Within r²SCAN+rVV10 with HSE06 band edges, a native Nb interstitial (Nb$_\text{i}$) in sulvanite Cu$_{3}$NbTe$_{4}$ [P$\bar{4}$3m] (at the allowed chemical potentials that minimize its formation energy) is found to have a ΔH$_{f}$ (E$_{F}$ = E$_{VBM}$ + E$_{g}$/2) of 2.11 eV.

Substitutional F on the O site (F$_\text{O}$) in O3-NaRhO$_{2}$ (at the allowed chemical potentials that minimize its formation energy) was studied in r²SCAN with HSE06 band edges, where its ΔH$_{f}$ (E$_{F}$ = E$_{VBM}$ + E$_{g}$/2) equals 2.13 eV.